Computed values

crystal & symmetry & method & result \\
\hline
Zr$_6$AsS$_2$ & Pnnm & DFT-r2SCAN & distance to the convex hull 0.0 meV/atom; cohesion energy 5.97 eV per atom; D(E$_F$) 0.65 per eV per atom; bare Sommerfeld coefficient 13.86 mJ/(mol K²); ρ 6.59 g/cm3 \\
Ti$_4$GaSn & P-6m2 & DFT-r2SCAN & distance to the convex hull 41 meV/atom; cohesion energy 4.54 eV per atom; D(E$_F$) 0.61 per eV per atom; bare Sommerfeld coefficient 8.58 mJ/(mol K²); ρ 6.12 g/cm3; DFT+SOC formation energy -0.396 eV per atom \\